Calculated properties

## ZnGa12Al6 [R-3]
r2SCAN meta-GGA results
N(E$_F$): 0.39 per eV per atom

## a-Zn$_{0.6}$Y$_{0.4}$O$_{1.2}$ on AlGaAs$_2$
r2SCAN with hybrid band edges results
remark: a learned potential made the glass; this method failed its lab check
conduction band offset (barrier for electrons): -0.25 eV
valence band offset (barrier for holes): 2.708 eV

## AlBiNi₂Ti₂ [I4̄2d], Al vacancy (VAl), defect formation energy minimized over growth conditions
r2SCAN with HSE06 band edges results
energy of defect formation with the Fermi level at the gap centre: 3.55 eV

## Nb$_4$MoRh$_5$ intermetallic [Pmmm]
r2SCAN meta-GGA results
cell volume per atom: 15.4 A^3/atom

## ordered Ge$_{0.75}$Si$_{0.25}$O$_2$ [P3$_2$21], vacant O site, Wyckoff 6c, x = 0.19, y = 0.55, z = 0.92, in the chemical potential limit that most favors the defect
r2SCAN with HSE06 band edges results
remark: further charges may be stable
energy of formation for net charge +2 with the electron chemical potential at the VBM: -3.76 eV
energy of formation for net charge 0 with the electron chemical potential at the VBM: 0.54 eV
energy of formation for net charge -1 with the electron chemical potential at the VBM: 5.96 eV
energy of formation for net charge -2 with the electron chemical potential at the VBM: 11.86 eV

## stannite-type Cu$_2$ZnSiTe$_4$, holes
HSE06 + SOC results
peak τ-scaled power factor σS²/τ at 600 K under the constraint abs(S) ≥ 100 μV K⁻¹: 16 ×10¹⁰ W/(m K² s)
peak τ-scaled power factor σS²/τ at 900 K under the constraint abs(S) ≥ 100 μV K⁻¹: 36 ×10¹⁰ W/(m K² s)

## ScNb$_3$Ru$_4$ intermetallic [Pmmm]
r2SCAN meta-GGA results
formation energy per atom: -0.40 eV atom⁻¹

## RbCu3O2 [P-3m1]
r2SCAN shifted to the HSE06 gap results
direct absorption edge (α = 1 μm⁻¹): 2.82 eV
calculated absorption onset relative to the band gap: 0.08 eV
direct absorption edge (α = 10 μm⁻¹): 3.54 eV
direct optical absorption coefficient α at λ = 589 nm: 0.00 per μm
η$_{max}$ of an ideal 0.5 μm thick solar cell (direct transitions only): 6.4 %

## AlSi$_4$C$_4$N [Pmn2$_1$], spin-restricted
r2SCAN+rVV10 results
formation energy per atom: -0.57 eV atom⁻¹

## wurtzite AlN, defect pair of an O atom occupying a N lattice site and a Zn atom occupying an Al lattice site
HSE06 hybrid DFT results
E$_b$ ((O$_{\mathrm{N}}$–Zn$_{\mathrm{Al}}$)$^{+1}$ from O$_{\mathrm{N}}^{+1}$ + Zn$_{\mathrm{Al}}^{0}$, > 0 is attractive): 0.39 eV
E$_b$ ((O$_{\mathrm{N}}$–Zn$_{\mathrm{Al}}$)$^{0}$ from O$_{\mathrm{N}}^{+1}$ + Zn$_{\mathrm{Al}}^{-1}$, > 0 is attractive): 1.09 eV

## MoTe$_2$(001) (P2$_1$/m)/AlP(110) (F$\bar{4}$3m) interface
r2SCAN+rVV10 with HSE06 band edges results
remark: this method failed a lab check: a barrier's change between two metals on one substrate
electron injection barrier: 0.63 eV
hole injection barrier: 1.63 eV

## silver copper chloride Ag$_3$CuCl$_8$ [C2/m]
r2SCAN+rVV10 results
hole effective mass along c: 1.6 m₀
hole effective mass along the b axis: 2.1 m₀